According to PBE, In2NP (P3m1) has a unit cell volume (Z = 1) of 84.08 Å³.